## orthorhombic PbTi2O6 [Pbcn], (3 1 1) surface plane
r2SCAN+rVV10 results
remark: about 0.6 eV less on a face of like energy
surface ionisation potential from a semi-local functional: 7.81 eV
surface electron affinity at the semilocal level: 5.51 eV

## Ag2MgNb2O4F6 [P21/c], (100) surface
r2SCAN+rVV10 results
surface ionisation potential from a semi-local functional: 8.24 eV
surface electron affinity at the semilocal level: 5.94 eV

## hexagonal Pr4Th6H6Se15 [P6_3/m], (10-10) surface plane
DFT-r2SCAN results
remark: 4f levels left out
surface ionisation potential from a semi-local functional: 6.27 eV
surface electron affinity at the semilocal level: 4.97 eV